compound	space group	system	functional	remark	result
ordered Hf0.5Zr0.5O2	Pc	gallium-on-hafnium substitution adjacent to hydrogen at an interstitial site, an ordered alloy	HSE06	some electrons of Ga_Hf(-3) may be the host's own; the host may rearrange around Ga_Hf(-3)	association energy (> 0 is attractive) for n-type limit, EF = Ec -0.57 eV
β-Si3N4	-	boron-on-silicon substitution adjacent to an oxygen-on-nitrogen substitution	r2SCAN	the host may rearrange around O_N(-1)	association energy (> 0 is attractive) for (B_Si-O_N)^2- formed from B_Si^1- + O_N^1- -0.39 eV
hafnon (HfSiO4)	-	titanium-on-hafnium substitution adjacent to a hafnium vacancy defect	PBE0	Ti_Hf–v_Hf(-5) may not be converged; v_Hf(-4) may not be converged	association energy (> 0 is attractive) for (Ti_Hf-Vac_Hf)^5- formed from Ti_Hf^1- + Vac_Hf^4- -1.20 eV
sinoite (Si2N2O)	-	fluorine-on-oxygen substitution adjacent to hydrogen at an interstitial site	HSE06	the host may rearrange around F_O–H_i(0); the host may rearrange around F_O(0)	association energy (> 0 is attractive) for neutral defects 4.15 eV
zincite (ZnO)	-	sulfur-on-oxygen substitution adjacent to a zinc self-interstitial	HSE06	-	association energy (> 0 is attractive) for EF = Ev + Eg/2 0.24 eV; association energy (> 0 is attractive) for n-type limit, EF = Ec 0.24 eV; association energy (> 0 is attractive) for neutral defects 0.24 eV
wurtzite AlN	-	carbon-on-nitrogen substitution adjacent to a lithium-on-aluminum substitution	HSE06	C_N–Li_Al(+4) can rearrange into a lower defect; C_N–Li_Al(+4) may not be converged; C_N–Li_Al can rearrange into a lower defect	association energy (> 0 is attractive) for (C_N-Li_Al)^4+ formed from C_N^3+ + Li_Al^1+ 5.88 eV
4H-SiC	-	arsenic-on-silicon substitution adjacent to a titanium-on-silicon substitution	HSE06	-	association energy (> 0 is attractive) for p-type limit, EF = Ev -0.03 eV; association energy (> 0 is attractive) for EF = Ev + Eg/2 -0.03 eV; association energy (> 0 is attractive) for n-type limit, EF = Ec 0.50 eV; association energy (> 0 is attractive) for neutral defects 0.62 eV
monoclinic Ga2O3	-	chlorine-on-oxygen substitution adjacent to a chlorine-on-oxygen substitution	HSE06	-	association energy (> 0 is attractive) for Fermi level at the host's own trapped hole's level -0.33 eV; association energy (> 0 is attractive) for EF = Ev + Eg/2 -0.33 eV; association energy (> 0 is attractive) for n-type limit, EF = Ec -0.33 eV; association energy (> 0 is attractive) for neutral defects -0.33 eV